First-principles data

According to r2SCAN meta-GGA, AlNiHf [P-62m] has a cell volume of 138.3 Å³ and a number of atoms in the cell of 9.
According to r2SCAN meta-GGA, CaYAl3O7 [P21] has a cell volume of 297.8 Å³ and a number of atoms in the cell of 24.
At the r2SCAN meta-GGA level, RuMg2Na2H8 [Pbam] shows a cell volume of 271.4 Å³ and a number of formula units Z of 2.
According to r2SCAN+rVV10, Ir3In3As4 [Im-3m] has a cell volume (Z = 4) of 733.2 Å³.
According to HISS+SOC, NiHfP [P-6m2] has a cell volume of 42.42 Å³ and a number of formula units Z of 1.
At the r2SCANh level, Rb2SnO3 [Cmcm] shows a cell volume (Z = 4) of 456.0 Å³.
At the r2SCAN meta-GGA level, In3AlN3As [Pm] shows a cell volume (Z = 1) of 135.3 Å³.
At the PBE+D3(BJ) level, α-TiBr3 shows a cell volume (hexagonal axes, Z = 6) of 638.2 Å³.